DFT results

* YZn9In2 (R-3m): DFT (r2SCAN) Fermi-level density of states 0.30 per eV per atom
* MnCo2Ga8 (Cmmm): DFT (r2SCAN) (remark: the magnetic order is undecided) net magnetization 0.00 Bohr magnetons per atom
* CaNi2Sb (R-3m): DFT (r2SCAN) compression modulus 74 GPa
* SrCu3Ge4O12 (Im-3), temperature: 300: Boltzmann equation in PET-OMat, on a structure that the potential relaxed and DFT didn't avg. phonon linewidth/frequency (300 K, BTE, ML potential) 1.50 %, 4ph share of the total scattering rate of heat-carrying phonons at 300 K (phonon BTE with an ML potential) 2.8 %
* Cs4In3PuBr12 (Im-3m): r2SCAN+U formation energy from the elements -1.58 eV/atom
* BiGaO3 (R3c): DFT (r2SCAN) total (electronic + ionic) dielectric constant 37.9
* ordered Hg0.5Zn0.5SnSb2 (I-4): Meep, on r2SCAN+rVV10 dense L/S contrast of the mask 92.8 %, mask-induced best-focus difference between two pitches 15.1 nm
* C13H15N3O2 (P21/m): r2SCAN+rVV10 first-neighbor distance r(C–H) 1.08 Å, first-neighbor distance r(C–O) 1.21 Å, minimum C–C interatomic distance 1.38 Å, minimum N–N interatomic distance 1.39 Å, first-neighbor distance r(C–N) 1.41 Å
* ordered ZnS0.75Te0.125Se0.125 (Pm): DFT (PBEsol) hole effective mass (harmonic mean over directions) 0.304 m_0
* half-Heusler MgNiSb: DFT (r2SCAN) Drude plasma frequency 5.9 eV, square root of the mean-square Fermi velocity 0.72 ×10⁶ m/s, N_↑(EF) + N_↓(EF) 0.47 per eV per atom, dimensionless electron–phonon coupling (EPC) strength λ 0.27, transport electron-phonon coupling constant 0.26, energy below which phonons contribute 50% of the transport coupling constant λtr 19 meV
* Ca2YN2 (R-3m): r2SCAN+rVV10 sliding barrier ΔE_slide 0.90 meV/Å^2, barrier height for layer gliding (at the higher-barrier gap where there are two) 0.90 meV/Å^2
* GaS (R-3m), +1.2% uniaxial strain along [11-20]: DFT (r2SCAN) (remark: doubtful) average electron effective mass 0.51 m_0
* Sr2SiS4 (P2_1/m): DFT (r2SCAN) theoretical density 3.19 g/cm^3, energy above the convex hull of competing phases -61 meV per atom, cohesive energy of the solid 4.69 eV/atom; vs experiment: density = 3.18 g/cm³ (monoclinic, direct density measurement)
* PbLu2F8 (C2/m): DFT (r2SCAN) lead electric field gradient (Vzz) 7.52 ×10²¹ V/m², EFG asymmetry parameter η at the Pb site 0.36, lutetium electric field gradient (Vzz) 10.2 ×10²¹ V/m², EFG asymmetry parameter η at the Lu site 0.03, abs(CQ) for Lu 858 MHz, highest zero-field quadrupole resonance frequency of the Lu nuclei 184 MHz
* CuGaAl (F-43m): SevenNet-0 (machine-learned potential) lowest Γ-point phonon frequency excluding acoustic modes (imaginary reported as negative) 179.6 cm⁻¹
* Ca4ClF7 (Pm): DFT (PBEsol) calculated Eg 5.88 eV
* BaCa2Si3O9 (P-1), T = 600 K: DFT (r2SCAN) 3rd-order/2nd-order force ratio in percent for thermal displacements with classical statistics 20, four-phonon percentage of the total scattering rate of heat-carrying phonons 16, tunnelling contribution as a percentage of thermal conductivity 38
* Ti2At3Cl3 (P-62m): r2SCAN+rVV10 ⟨q_Bader⟩(Ti) 1.64 e, ⟨q_Bader⟩(At) -0.43 e, ⟨q_Bader⟩(Cl) -0.66 e
* trigonal La2O3(0001)/orthorhombic OsAs2(010): r2SCAN+rVV10 work of interfacial separation 1.00 J m-2, shortest film–substrate distance 2.13 Å, dipole potential step across the interface -1.58 eV
* Pd3Cu (P63/mmc): OFR2 N(E) within ~0.2 eV of EF 1.170 states/eV per atom
* ordered Cu7In0.5Ga0.5 (P4/mmm): DFT (r2SCAN) ωp 7.62 eV, RMS Fermi velocity 9.66 ×10⁵ m/s, electrical resistivity times electron MFP 8.49 ×10⁻¹⁶ Ω m², lowest plasma frequency ωp 7.61 eV, largest principal value of ωp 7.63 eV, product of bulk resistivity and mean free path (ρ0λ) along the optimal axis 8.34 ×10⁻¹⁶ Ω m²
* Mg2CdZnO4 (Cm), +1% biaxial strain in the (001) plane: DFT (r2SCAN) distance from cadmium to the furthest atom in its first coordination sphere 2.185 Å, out-of-plane strain normal to (001) -1.102 %
* Ti8C5 (R-3m), T = 300 K: DFT (r2SCAN) median phonon MFP for thermal transport 130 nm, median speed of heat-carrying phonons 4.6 km/s, κ-weighted median phonon relaxation time 27 ps
* Ca2Rh12Si7 (P-6): DFT (r2SCAN) C_abs/V of a small sphere in water (400–700 nm) 16 μm²/μm³, C_abs/V of a small sphere in water (700–1350 nm) 4.6 μm²/μm³
* AuScW2N4 (R-3m): DFT (r2SCAN) theoretical density 12.26 g/cm^3, cohesive energy of the solid 6.12 eV/atom, electronic density of states at the Fermi level N(EF) 0.23 per eV per atom
* PtHg3 (P4/nmm): DFT (r2SCAN) average volume per atom 24.1 Å³ per atom
* NiW2O6 (P4_2/mnm): r2SCAN+U calculated smallest direct gap 1.63 eV
* AuSn5As4 (I4/mmm): DFT (r2SCAN) calculated Eg 0.00 eV
* Ag2SbBS4 (Pmn2_1): DFT (r2SCAN) rate of change of the band gap with pressure -34.5 meV/GPa, calculated dE_g/d ln V 2.00 eV, calculated change in the smallest direct energy gap per unit volumetric strain 0.75 eV, bulk modulus 58.1 GPa
* interface between Pt(001) and PbWO4(101) (scheelite structure): r2SCAN+rVV10 (remark: this method failed a lab check: a work of adhesion's change between two substrates) work of separation (WoS) 0.86 J m-2, work of adhesion (limited to the metal's work of cohesion) 0.86 J m-2, Young's contact angle 131 degrees
* TlCrS2 (P2_1/m): DFT (r2SCAN) average volume of thallium atoms by Bader partitioning 28.8 Å³, average volume of chromium atoms by Bader partitioning 9.7 Å³, average volume of sulfur atoms by Bader partitioning 23.8 Å³
* La2Pt5Zn5 (Pmmm): DFT (r2SCAN) average volume per atom 18.2 Å³ per atom